{"formula": "Cu2CrS4", "case": "Cu-site Fe (Fe_Cu) in a sheet, site fraction 1/8", "xc": "PET-OMat-S (machine-learned potential)", "substitutional energy [eV]": -0.7}
{"formula": "rhombohedral NiSc7Br12", "sg": "R-3, #148", "xc": "r2SCAN+rVV10", "electron effective mass m* [m0]": 1.90}
{"formula": "Tl2TcI2Cl4", "sg": "C2/m", "xc": "r2SCAN+rVV10 shifted to the HSE06 gap", "computed absorption onset relative to the band gap [eV]": 0.18, "direct absorption edge (α = 10 μm⁻¹) [eV]": 2.46, "589 nm absorption coefficient due to k-conserving transitions [per μm]": 0.00, "photovoltaic efficiency limit of a 0.5 μm film from direct optical transitions [%]": 15.5}
{"formula": "trigonal Sc3AsP2(10-10) surface", "sg": "P-3m1, #164", "case": "top layer Sc (out of ScP), then P (out of ScP) and ScAs", "xc": "r2SCAN meta-GGA", "E_vac − EF [eV]": 2.7}
{"formula": "Ce2Mg17Ru4", "sg": "I-42m", "xc": "r2SCAN meta-GGA", "shear modulus [GPa]": 34.7, "elastic modulus [GPa]": 86.4, "lateral contraction ratio ν": 0.24, "density [g/cm^3]": 3.76, "hydrostatic bulk modulus [GPa]": 56.1, "universal anisotropic index": 0.06}
{"formula": "monoclinic BrF4·2HF", "sg": "Pc, #7", "xc": "r2SCAN+rVV10 shifted to the HSE06 gap", "n (λ = 589 nm, E at 40° to a)": 1.53, "index of refraction along b at a wavelength of 589 nm": 1.65, "refractive index (589 nm, 32° from c)": 1.73}
{"formula": "rhombohedral PtNiO2(11-20) surface", "sg": "R-3m, #166", "case": "film thickness 8.5 Å", "xc": "r2SCAN meta-GGA", "remark": "not the ground state", "E_vac − EF [eV]": 4.9}
{"formula": "trigonal Ti3TaSn2", "sg": "P-3m1, #164", "xc": "DFT (PBEsol)", "formation energy [eV atom⁻¹]": -0.4}
{"formula": "tetragonal ZnIn2SnP4", "sg": "I-4, #82", "xc": "r2SCAN+rVV10", "incompressibility [GPa]": 73}
{"formula": "monoclinic Na3Np2PuS6", "sg": "C2/m, #12", "xc": "r2SCAN shifted to the HSE06 gap", "index of refraction along b at a wavelength of 589 nm": 1.35, "refractive index (589 nm, 40° from c)": 2.32, "n (λ = 589 nm, E at 21° to a)": 2.81}
{"formula": "cubic Rb6VCl8", "sg": "Fm-3m, #225", "xc": "r2SCAN+U+rVV10", "energy above hull (E_hull) [meV/atom]": 42, "density [g/cm^3]": 2.67}
{"formula": "wolframite InNbO4", "case": "Nb-site Zn (Zn_Nb), site fraction 1/4", "xc": "HSE06 hybrid DFT", "substitutional energy [eV]": 11.6}
{"formula": "Cu (001)/Ti-terminated Ti3SiC2 (0001) interface", "xc": "r2SCAN+rVV10", "work of separation W_sep [J/m²]": 4.23, "work of adhesion Wad (at most 2γ_metal) [J/m²]": 4.04, "contact angle [degrees]": 0, "vertical distance across the interface [Å]": 2.13}
{"formula": "orthorhombic Ti2Rh", "sg": "Cmcm, #63", "xc": "r2SCAN meta-GGA", "average volume per atom [Å³ per atom]": 15}
{"formula": "orthorhombic BaCdO2", "sg": "Pnma, #62", "xc": "HSE06 hybrid DFT", "computed VBM–CBM gap [eV]": 2.2}
{"formula": "monoclinic AgPdF4", "sg": "C2/m, #12", "xc": "r2SCAN meta-GGA", "separation of the two highest valence bands in the VBM spin channel [eV]": 0.00}
{"formula": "monoclinic Tl2UBr4F2", "sg": "C2/m, #12", "xc": "r2SCAN+U", "formation energy [eV atom⁻¹]": -2.0}
{"formula": "cubic Mg6SnO8", "sg": "Fm-3m, #225", "case": "O-site F (F_O), Wyckoff position 24e (0.24, 0, 0), at the chemical potential limit most favorable to the defect", "xc": "r2SCAN with HSE06 band edges", "remark": "further charges may be stable; The perfect crystal gains by a distortion that a defect or a carrier set off in another calculation, so it is probably unstable at 0 K, and these numbers are for the undistorted form", "defect formation energy at mid-gap [eV]": 0.56}
{"formula": "cubic La3GdO", "sg": "Pm-3m, #221", "xc": "DFT (PBEsol)", "electron-phonon resistivity at 300 K [μΩ-cm]": 47}
{"formula": "orthorhombic CaB4O7", "sg": "Cmcm, #63", "case": "(001)-plane biaxial strain: +3.6%", "xc": "r2SCAN meta-GGA", "first-shell B bond distance (max.) [Å]": 1.864, "(001) out-of-plane strain [%]": -2.041}
{"formula": "cubic Li2BaSrH6", "sg": "Fm-3m, #225", "xc": "HSE06 hybrid DFT", "computed VBM–CBM gap [eV]": 3.1}
{"formula": "Si0.54B0.31P0.15O1.92 glass", "xc": "r2SCAN+rVV10", "remark": "a learned potential made the glass", "density [g/cm^3]": 2.22}
{"formula": "monoclinic Nb2RhIrSn2", "sg": "Pm, #6", "xc": "r2SCAN meta-GGA", "electron effective mass m* [m0]": 0.27}
{"formula": "tetragonal ThFe2Si2", "sg": "I4/mmm, #139", "xc": "r2SCAN meta-GGA", "maximum integrated spin magnetization within an atomic sphere [μ_B]": 2.31}